First-principles data

Crystal, Space group, Theory, Mobility of electrons in the cell [cm²/(V s)], Mobility of holes in the cell [cm²/(V s)]
ordered AgGaSe0.5S1.5, #5, AMSET (on r²SCAN's bands), 338.8, 25.8